Calculated properties

At the r²SCAN+rVV10 level, amorphous Hf90Ge5Te5 oxide (remark: a learned potential made the glass; this method failed its lab check; its conductivities tend to be low) shows an Allen-Feldman thermal conductivity at 300 K of 0.813 W/mK and a coefficient of thermal diffusivity at 300 K of 0.322 mm²/s.